Compound & Symmetry & Theory & Result \\
\hline
CaAg2SiSe4 & I222 & DFT (PBEsol) & unit cell volume 373.3 Å³; number of atoms in the cell 16 \\
Zr-W-Ag compound ZrWAg & P4/nmm & PET-OMAD-S (machine-learned potential) & unit-cell volume 107.0 Å³; number of formula units Z 2 \\
ThMg & Pm-3m & DFT (r2SCAN) & cell volume 57.04 Å³; number of formula units Z 1; volume per atom 28.52 Å³ \\
In3AlS6 & Cm & r2SCAN+D3(BJ) & cell volume 448.2 Å³; number of formula units Z 2 \\
CuBS2 & I-42d & PET-OMat-S (machine-learned potential) & unit cell volume 227.1 Å³; number of atoms in the cell 16 \\
lanthanum gold antimonide LaAu4Sb & F-43m & DFT (r2SCAN) & unit cell volume 522.0 Å³; number of atoms in the cell 24; volume per atom 21.75 Å³ \\
Ta2AuAl & P4/mmm & OFR2 & cell volume (4 atoms) 66.30 Å³; volume per atom 16.57 Å³ \\
CaNb2Ru3 & P4/mmm & PET-OMat-S (machine-learned potential) & cell volume V 105.4 Å³; number of atoms in the cell 6; volume per atom 17.57 Å³ \\
Hf2Cu2AlSiAs2 & P-4m2 & HISS & cell volume V (Z = 1) 128.7 Å³ \\
Mn-Al-Zn compound Mn4Al3Zn & I4/mmm & DFT (r2SCAN) & unit cell volume 216.8 Å³; number of formula units Z 2 \\
Al2B2N3As & Pmm2 & PBE+D3 & unit cell volume 111.8 Å³; number of formula units Z 1 \\
rhombohedral LaGaO3 & R-3c & MACE-MPA-0 (machine-learned potential) & volume of the unit cell (hexagonal axes) 363.9 Å³; number of formula units Z 6 \\
Tl2SeO3 & P-3m1 & DFT (r2SCAN) & unit cell volume (12 atoms) 251.0 Å³; volume per atom 20.92 Å³ \\
yttrium zirconium nitride Y2ZrN2 & R-3m & r2SCAN+D3(BJ) & cell volume (hexagonal axes, Z = 3) 251.7 Å³ \\
LuFCl2 & C2/c & DFT (r2SCAN) & cell volume (16 atoms) 311.9 Å³; volume per atom 19.49 Å³ \\
AuCuIn2Se4 & I-4 & r2SCAN+D3(BJ) & volume of the unit cell (16 atoms) 410.1 Å³ \\
Rb31Ga(BF4)2Br24Cl6 & R3m & r2SCAN+rVV10 & cell volume V (hexagonal axes, 216 atoms) 7588 Å³; volume per atom 35.13 Å³ \\
NaNO2 & Imm2 & DFT (LDA) & unit-cell volume 96.73 Å³; number of formula units Z 2 \\
TaCo2B2 & I4/mmm & SevenNet-l3i5 (machine-learned potential) & volume of the unit cell 97.33 Å³; number of formula units Z 2 \\
barium zirconium titanium oxide Ba2ZrTiO6 & P4/mmm & PET-MAD-S 1.6+D3(BJ) (machine-learned potential) & unit cell volume 136.5 Å³; number of formula units Z 1 \\
CaGe3Te4 & R3m & r2SCAN+rVV10 & unit-cell volume (hexagonal axes) 703.2 Å³; number of atoms in the cell 24 \\
Cu-Ir compound CuIr3 & Pm-3m & PET-OMAD-S (machine-learned potential) & conventional cell volume 54.27 Å³; number of formula units Z 1 \\
Cu2Ti3Nb2O12 & C2 & hybrid DFT (HSE06) & volume of the unit cell (152 atoms) 2049 Å³ \\
rhodium zinc arsenide RhZn3As3 & R-3 & r2SCAN+rVV10 & cell volume (hexagonal axes) 764.4 Å³; number of atoms in the cell 42 \\